## Tl$_3$TmSc$_2$Te$_6$ (C2/m, #12)
r2SCAN+rVV10 results
m$_e$* along a: 0.53 m_0
m$_e$*[010]: 0.58 m_0
m$_e$* (⊥ ab): 19 m_0

## SrTh(BO$_3$)$_2$ (R$\bar{3}$, #148)
r2SCAN results
m$_e$* (∥ ab): 0.62 m_0
effective mass of electrons along the crystallographic c axis: 0.73 m_0

## C$_3$H$_5$F$_6$FeN$_4$O$_3$P (P$\bar{1}$, #2)
r2SCAN+rVV10 results
m$_e$*[010]: 6.0 m_0
conduction-band effective mass 8° off the bc-plane normal: 14 m_0

## CrMoSiO$_6$ (P4$_2$nm, #102)
r2SCAN+U results
m$_e$* (∥ ab): 1.7 m_0
effective mass of electrons along the crystallographic c axis: 36 m_0

## C$_{18}$H$_{15}$ClN$_2$O$_2$S (P$\bar{1}$, #2)
r2SCAN+rVV10 results
electron effective mass at 14° from [1$\bar{1}$0]: 3.2 m_0
electron effective mass at 11° from [111]: 15 m_0
electron effective mass at 23° from [01$\bar{1}$]: 20 m_0

## NaAgPdF$_6$ (P$\bar{3}$1c, #163)
r2SCAN results
m$_e$* (∥ ab): 5.1 m_0
effective mass of electrons along the crystallographic c axis: 2.2 m_0

## Sc$_2$V$_4$O$_9$ (P2/c, #13)
r2SCAN+U results
effective mass m$_n$* for electrons 15° away from the c axis: 18 m_0
conduction-band effective mass 15° off the bc-plane normal: 24 m_0

## AcMnTeO6 (Cc)
r2SCAN+U results
m$_e$* along a: 3.1 m_0
m$_e$*[010]: 3.6 m_0

## LiSr$_2$GeH (P2$_1$/m, #11)
r2SCAN results
conduction-band effective mass at 8° from the a axis: 0.55 m_0
m$_e$*[010]: 0.69 m_0
electron m* at 8° relative to the a–b plane normal: 1.6 m_0

## CsAgBaCl$_4$ (P2$_1$/m, #11)
r2SCAN+rVV10 results
conduction-band effective mass 7° off the bc-plane normal: 0.52 m_0
m$_e$* perpendicular to that axis: 0.48 m_0

## CaMnBr$_4$ (C2/m, #12)
r2SCAN+U+rVV10 results
m$_e$*[010]: 0.65 m_0

## TlVCl$_3$ (P6$_3$/mmc, #194)
r2SCAN+U+rVV10 results
m$_e$* (∥ ab): 1.9 m_0
effective mass of electrons along the crystallographic c axis: 0.91 m_0

## NaMg4As3 (R-3m)
r2SCAN results
m$_e$* (∥ ab): 0.20 m_0
effective mass of electrons along the crystallographic c axis: 0.51 m_0

## Cu$_2$CdI$_2$Br$_2$ (P2, #3)
r2SCAN+rVV10 results
electron effective mass at 4° from [101]: 0.27 m_0
m$_e$* perpendicular to that axis: 0.26 m_0

## Na$_2$ThSnSe$_4$ (P2/m, #10)
r2SCAN+rVV10 results
m$_e$*[010]: 0.65 m_0
electron effective mass at 3° from [101]: 0.70 m_0
electron effective mass along [10$\bar{1}$]: 6.5 m_0

## C$_{18}$H$_{22}$N$_8$O$_2$S$_2$ (P$\bar{1}$, #2)
r2SCAN+rVV10 results
electron effective mass at 17° from [01$\bar{1}$]: 1.9 m_0
conduction-band effective mass 13° off the bc-plane normal: 2.8 m_0
electron effective mass at 18° from the b axis: 8.9 m_0